DFT results

NiMg₂O₃ in C2/m by r²SCAN+U, quasi-harmonic to first order -> αV/3 (300 K, r2SCAN+U) 10.4 10⁻⁶/K, r2SCAN+U mean CLTE, 300 K to 1000 K 12.5 10⁻⁶/K, average Grüneisen parameter at room temperature (r2SCAN+U) 1.61, αK_T at room temperature from r²SCAN+U 5.45 MPa/K